| compound | symmetry | theory | remark | result |
|---|---|---|---|---|
| monoclinic Rb2KTlI4 | P2/m | HSE06 | without LO-TO splitting | ω_max(Γ) 101 1/cm |
| tetragonal La2CoIrN | P4/mmm | r²SCAN | - | computed VBM–CBM gap 0.0 eV |